DFT results

## kagome Fe₃Sn₂
DFT-PBE results
unit cell volume (hexagonal axes, Z = 6): 487.2 Å³
volume per atom: 16.24 Å³